Simulation summary

crystal & space group & case & method & result & measured \\
\hline
GaCaSiH & P3m1, no. 156 & - & PBEsol & third-law entropy at 298.15 K 94.00 J/(mol K) & - \\
ThTe & Pm-3m, no. 221 & - & r2SCAN, harmonic & first phonon band gap edge ratio from r2SCAN (upper/lower, 1 when there is no gap) 1; r2SCAN-calculated energy of zero-point motion 18.3 meV/atom; r2SCAN vibrational entropy at 298 K 88.8 J/(mol K) & - \\
half-Heusler PtTiGe & - & at 12 GPa & PET-OMAD-S (machine-learned potential) & min. optical phonon freq. at Γ (imag. as negative) 225.5 cm⁻¹; mean linear expansion coefficient α at 300 K 5.234 10⁻⁶/K; Gruneisen gamma at 300 K 1.458; heat capacity Cp at 300 K 68.58 J/(mol K); third-law entropy at 298.15 K 86.04 J/(mol K) & - \\
Bi2AgKS4 & C2/m, no. 12 & element: Ag & PBEsol, harmonic & upper bound over lower bound of the lowest phononic bandgap from DFT-PBEsol (taken as 1 without a gap) 1; PBEsol zero-point energy 24.7 meV/atom; S_vib (298 K, PBEsol) 332.0 J/(mol K); mean vibration frequency ⟨ω⟩ of silver atoms with the PBEsol functional 49 cm⁻¹; mean force constant of Ag (PBEsol) 20 N/m; DFT-PBEsol per-axis ⟨u²⟩^(1/2) of Ag at T = 0 K 0.0661 Å & - \\
Ta2B & I4/m, no. 87 & - & PBEsol with the coupling to phonons & γ 4.97 mJ/(mol K²) & Ta2B (I4/mcm): Sommerfeld coefficient = 5.76 mJ/(mol K²) (traces of γ-TaB) \\
BeLi2H4 & Pc, no. 7 & - & a learned potential, harmonic, on a structure that the potential relaxed and DFT didn't & upper edge divided by lower edge of the lowest-frequency gap in the phonon spectrum computed with a machine-learning force field (1 without a gap) 1.07; zero-point energy from a machine-learned potential 147.1 meV/atom; vibrational entropy at 298 K by a learned potential 72.1 J/(mol K) & - \\
Co4NaSe4 & Cmmm, no. 65 & double counting: fixed, kelvin: 600 & PBEsol+DMFT at 600 K with a fixed double counting & share of the density of states projected onto magnetic ions at the poorer gap edge in dynamical mean-field theory (0 if there is no gap or a wide band sets it) 0.0 %; electronic heat capacity coefficient by DMFT 87.3 mJ/(mol K²) & - \\
Ag & Fm-3m, no. 225 & - & PBEsol & mean linear expansion coefficient α at 300 K 16.63 10⁻⁶/K; Gruneisen gamma at 300 K 2.454; heat capacity Cp at 300 K 25.32 J/(mol K); third-law entropy at 298.15 K 41.29 J/(mol K) & linear thermal expansion coefficient = 20 10⁻⁶/K (273 to 373 K), Grüneisen parameter = 2.4 (close-packed), heat capacity = 25.3 J/(mol K) (fcc, 293 K), standard entropy = 42.68 J/(mol K) (fcc, 298 K) \\
NaAgTe & P4/nmm & - & r2SCAN+rVV10, quasi-harmonic to first order, at constant pressure, with the electrons' part, if any & heat capacity at constant pressure at 300 K (r2SCAN) 77.4 J/(mol K) & - \\
Zr2NaN3 & Immm, no. 71 & - & PBEsol, harmonic, at constant volume & harmonic lattice specific heat at 298 K computed with the PBEsol functional 117.0 J/(mol K) & - \\
Cr8CdCa3O16 & P-4m2, no. 115 & - & a learned potential, harmonic, on a structure that the potential relaxed and DFT didn't & upper edge divided by lower edge of the lowest-frequency gap in the phonon spectrum computed with a machine-learning force field (1 without a gap) 1; zero-point energy from a machine-learned potential 72.6 meV/atom; vibrational entropy at 298 K by a learned potential 445 J/(mol K) & - \\
BaCs2Br4 & I-42d, no. 122 & - & a learned potential, quasi-harmonic to first order, at constant pressure, on a structure that the potential relaxed and DFT didn't & molar heat capacity Cp at 300 K using a machine-learning force field 184.1 J/(mol K) & - \\